DFT results

| compound | symmetry | functional | volume of the unit cell (5 atoms) [Å³] |
|---|---|---|---|
| Ba2SrCaCd | P4/mmm, No. 123 | r2SCAN meta-GGA | 278.4 |